We ran PBEsol on hexagonal Li₅Sr (No. 191) and found that its total spin moment per formula unit is 0.00 μB.

We ran r2SCAN+rVV10 on trigonal Bi₈CdGe₇Se₂₀ (No. 156) and found that its total spin moment per formula unit is 0.00 μB.

When Ni8Cu3Ga4Sn2Ge2 (P1) is calculated with r2SCAN, the total spin moment per formula unit is 0.00 μB.

When cubic Y₃BiO₆ (No. 206) is calculated with r2SCAN, the total spin moment per formula unit is 0.00 μB.

We ran PBE on cubic NbIr₃ (No. 221) and found that its total spin moment per formula unit is 0.00 μB.

When trigonal CaLaAl₄Si₄ (No. 164) is calculated with r2SCAN, the total spin moment per formula unit is 0.00 μB.

We ran r2SCAN on trigonal ErSc₃In₂N₆ (No. 156) (remark: another spin order may be lower) and found that its total spin moment per formula unit is 3.0 μB.

When rhombohedral Pd₃Fe (No. 166) is calculated with PBEsol, the total spin moment per formula unit is 3.86 μB.

We ran MS1 on Fe5Pt5Pd2 (C2/m) and found that its total spin moment per formula unit is 17.72 μB.

When tetragonal NaHoF₄ (No. 123) is calculated with r2SCAN+rVV10 (remark: 4f moments left out), the total spin moment per formula unit is 0.00 μB.

When rhombohedral Nd₄HgS₂ (No. 166) is calculated with r2SCAN (remark: 4f moments left out), the total spin moment per formula unit is 0.00 μB.

When tetragonal LaTeCl (No. 129) is calculated with PBE, the total spin moment per formula unit is 0.00 μB.

We ran PBEsol on monoclinic PrH₃ (No. 12) (remark: 4f moments left out) and found that its total spin moment per formula unit is 0.00 μB.

When tetragonal Ta₂Ir₂AlSb (No. 122) is calculated with PBEsol, the total spin moment per formula unit is 0.00 μB.

We ran LDA on orthorhombic EuCdGeSe₄ (No. 40) (remark: in its own antiferromagnetic order) and found that its total spin moment per formula unit is 0.00 μB.

When orthorhombic CaCo₂Sb₂O₈ (No. 64) is calculated with r2SCAN+U, the total spin moment per formula unit is 0.00 μB.

We ran r2SCAN on cubic Ho₄AsS₃ (No. 221) (remark: 4f moments left out) and found that its total spin moment per formula unit is 0.00 μB.

We ran r2SCAN+U on Cs2CoAuF6 (I4/mmm) and found that its total spin moment per formula unit is 2.0 μB.

When orthorhombic HfSnGeO₆ (No. 33) is calculated with r2SCAN, the total spin moment per formula unit is 0.00 μB.

When LaPtZnSi2 (I4mm) is calculated with r2SCAN, the total spin moment per formula unit is 0.00 μB.

We ran r2SCAN on tetragonal Mg₃ZnTe₄ (No. 121) and found that its total spin moment per formula unit is 0.00 μB.

When tetragonal HfB₄C₂ (No. 139) is calculated with r2SCAN, the total spin moment per formula unit is 0.00 μB.

We ran r2SCAN+rVV10 on orthorhombic Mg₂CdSeS₂ (No. 36) and found that its total spin moment per formula unit is 0.00 μB.

When monoclinic Be₂B₂PN₅ (No. 5) is calculated with r2SCAN, the total spin moment per formula unit is 0.00 μB.

We ran PBEsol on tetragonal La₂NiVO₆ (No. 123) (remark: doubtful; another spin order may be lower) and found that its total spin moment per formula unit is 2.2 μB.

When rhombohedral CeHf₃N₄ (No. 166) is calculated with r2SCAN, the total spin moment per formula unit is 0.00 μB.

We ran r2SCAN on σ-Ta₂Al and found that its total spin moment per formula unit is 0.00 μB.

When orthorhombic Cu₂CdSiTe₄ (No. 25) is calculated with r2SCAN+rVV10, the total spin moment per formula unit is 0.00 μB.

We ran PBE on CsVTe2 (I-4m2) and found that its total spin moment per formula unit is 2.0 μB.

We ran r2SCAN on Ti4GaCN2 (P63/mmc) and found that its total spin moment per formula unit is 0.00 μB.

We ran r2SCAN on triclinic Y₇Zr₈IrN₁₆ (No. 2) and found that its total spin moment per formula unit is 0.00 μB.

We ran r2SCAN+rVV10 on La2SbO5 (P-1) and found that its total spin moment per formula unit is 0.00 μB.